DFT results

At the DFT (PBEsol) level, Sr2LuInTe4 (space group P2/m) shows an E<sub>f</sub> of -1.23 eV per atom. At the r2SCAN meta-GGA level, CaPd<sub>7</sub>Te<sub>2</sub> (space group I4/mmm, no. 139) shows a real part of the dielectric constant at a wavelength of 633 nm of 0.10 and an Im(ε) at 633 nm of 17. According to r2SCAN+rVV10 with HSE06 band edges, monolayer MoSSe (Se side down) on ZrN(100) (remark: this method failed a lab check: a barrier's change between two contacts, against spectra) has a Φ<sub>Bn</sub> of 0.320 eV and a Φ<sub>Bp</sub> of 1.63 eV. At the r2SCAN shifted to the HSE06 gap level, Ba3Lu2UO9 (space group P-3m1) shows a RI at 589 nm (polarization ⊥ c) of 2.03 and a refractive index for 589 nm light polarised parallel to the c-axis of 2.04. At the r2SCAN meta-GGA level, AgCuP<sub>2</sub>O<sub>6</sub> (space group C2/c, no. 15) shows an effective mass of electrons of 0.64 m₀. According to r2SCAN meta-GGA, Sc<sub>4</sub>SbN<sub>2</sub>S (space group P-6m2, no. 187) has an E<sub>f</sub> of -1.76 eV per atom. At the r2SCAN meta-GGA level, IrGa3 (space group Cmcm) shows a calculated E<sub>gap</sub> with SO coupling of 0.00 eV. According to r2SCAN meta-GGA, Ca<sub>2</sub>MgH<sub>6</sub> (space group P-3m1, no. 164) has an energy above the hull (EAH) of 42 meV per atom, an E<sub>coh</sub> of 2.71 eV per atom and a D<sub>calc</sub> of 1.97 g/cm3. At the r2SCAN+rVV10 level, RbMgI<sub>3</sub> (space group Pnma, no. 62) shows an rms vibrational amplitude of Rb in the a direction at 298 K of 0.182 angstrom, an RMS atomic displacement (Rb, b axis, 298 K) of 0.158 angstrom, a u<sub>rms</sub>,∥c(Rb, 298 K) of 0.166 angstrom, an rms vibrational amplitude of Mg in the a direction at 298 K of 0.154 angstrom, an RMS atomic displacement (Mg, b axis, 298 K) of 0.141 angstrom and a u<sub>rms</sub>,∥c(Mg, 298 K) of 0.148 angstrom. According to PET-OMAD-S+D3(BJ) (machine-learned potential), a sheet of SrH<sub>2</sub>S<sub>2</sub> (two layers, turned 180°, H over H) has an adhesion energy between the two layers of 0.118 J/m2. At the HSE06 + spin-orbit coupling level, electrons in Ba<sub>3</sub>SiS<sub>5</sub> (space group Pnma, no. 62) shows a Seebeck coefficient (1e+18 cm⁻³ doping, 300 K) of -486 uV/K, a Seebeck coefficient (1e+19 cm⁻³ doping, 300 K) of -296 uV/K, a Seebeck coefficient (1e+20 cm⁻³ doping, 300 K) of -148 uV/K and a Seebeck coefficient (1e+21 cm⁻³ doping, 300 K) of -63 uV/K. At the r2SCAN meta-GGA level, ZnMoN<sub>2</sub> (space group P6<sub>3</sub>mc, no. 186) (no spin) shows a V/N of 10.4 Å³ per atom. According to r2SCAN+SOC, In<sub>4</sub>As<sub>3</sub>Sb (space group Pmm2, no. 25) has a V/N of 30.1 Å³ per atom. According to HSE06 hybrid DFT, CeZrF<sub>7</sub> (space group P2<sub>1</sub>, no. 4) has an ion-clamped dielectric constant of 2.16, an index of refraction (n) of 1.47, a Δn of 0.008, a below-gap reflectance of 0.036 and an electronic polarizability volume of 10.3 Å³ per formula unit. According to r2SCAN meta-GGA, La<sub>5</sub>Pd<sub>6</sub> (space group Cmmm, no. 65) has a nearest-neighbour spacing d(Pd–Pd) of 2.66 angstrom and a minimum La–Pd interatomic distance of 2.99 angstrom. According to r2SCANh, SnGeO4 (space group Cmmm) has a V/N of 10.6 Å³ per atom.